Calculated properties

r2SCAN gives KOsO3 [R-3, rhombohedral] a net moment of 0.00 μB/formula unit.

r2SCAN predicts that Cr5Si3 [I4/mcm] has a total spin moment of 0.00 μB/formula unit.

PBE+U gives VNi2AlO6 [R3, rhombohedral] (remark: another spin order may be lower) a total spin moment per formula unit of 4.0 μB.

PBEsol gives CrPt2Al4 [R-3m, rhombohedral] a total spin moment of 0.00 μB/formula unit.

r2SCAN+rVV10 predicts that TlHg5Br11 [C2/m, monoclinic] has a total spin moment of 0.00 μB/formula unit.

HSE06 gives ScB3O6 [C2] a magnetic moment of 0.00 μB per formula unit.

r2SCAN predicts that Ba3VRh2O9 [P63/mmc, hexagonal] (remark: another spin order may be lower) has a total magnetic moment per formula unit of 1.01 μB.

r2SCAN gives Mn3Co6Sn2As [Immm, orthorhombic] a total magnetic moment per formula unit of 16.09 μB.

PBEsol gives Mn2PtPdNi2 [P4/mmm, tetragonal] (remark: another spin order may be lower) a magnetic moment per formula unit of 9.05 μB.

r2SCAN predicts that Ba2TiRuO6 [Fm-3m] (remark: doubtful: two programs disagree under PBEsol) has a net moment per formula unit of 2.0 μB.

r2SCAN predicts that CuSnO3 [P-1] has a magnetic moment per formula unit of 0.00 μB.

PBE+U gives LiPt2CrO4 [P4/nmm, tetragonal] (remark: another spin order may be lower) a total magnetic moment per formula unit of 3.00 μB.

r2SCAN predicts that ytterbium titanate [Fd-3m, cubic] has a magnetic moment per formula unit of 2.00 μB.

vdW-DF-C09 gives L21 MnCu2Al a total spin moment of 3.40 μB/formula unit.

r2SCAN gives lithium aluminum disulfide [P41212, tetragonal] a magnetic moment of 0.00 μB per formula unit.

r2SCAN gives BaLa2CoS5 [I4/mcm, tetragonal] a total spin moment of 0.00 μB/formula unit.

r2SCAN+rVV10 gives SnMoN [P4/nmm, tetragonal] a total magnetic moment per formula unit of 0.00 μB.

r2SCAN gives Fe3Co4Ga [R-3m, rhombohedral] a total spin moment of 15.00 μB/formula unit.

SOGGA11 predicts that Co4NiAl3 [Cmmm, orthorhombic] (remark: another spin order may be lower) has a net moment of 1.55 μB/formula unit.

PBE+U gives BaMnP2O7 [P-1] a net magnetic moment of 0.00 μB/formula unit.

r2SCAN gives Tl2Si2O7 [C2/m, monoclinic] a total magnetic moment of 0.00 μB/formula unit.

HSE03 predicts that NiAs-type ferrous oxide has a total magnetization of 0.00 μB per formula unit.

r2SCAN gives Ti3Au4 [I4/mmm, tetragonal] (remark: the magnetic order is undecided) a total magnetic moment of 0.65 μB/formula unit.

PBE gives Sr2InMnO5F [Pmmm, orthorhombic] (remark: not the ground state) a total magnetic moment per formula unit of 3.0 μB.

r2SCAN predicts that potassium hexachloromolybdate(IV) [I4/mmm, tetragonal] has a magnetic moment of 0.00 μB per formula unit.

r2SCAN+U gives spiroffite (Mn2Te3O8) a magnetic moment per formula unit of 0.00 μB.

r2SCAN+U predicts that MnWO3Cl2 [Cmcm, orthorhombic] has a magnetic moment of 0.00 μB/formula unit.

r2SCAN predicts that Al3O3N [Ima2] has a magnetic moment of 0.00 μB per formula unit.

r2SCAN gives SmPd2Bi [Fm-3m, cubic] (remark: 4f moments left out) a total spin moment of 0.00 μB/formula unit.

r2SCAN+rVV10 predicts that Mn4SnBi3 [P63/mmc, hexagonal] has a magnetic moment of 14.95 μB/formula unit.

r2SCAN+D4 predicts that LiGa4GeSb3 [P-43m, cubic] has a net magnetic moment of 0.00 μB per formula unit.

r2SCAN gives BeB2C2 [I-42d, tetragonal] a total magnetic moment of 0.00 μB per formula unit.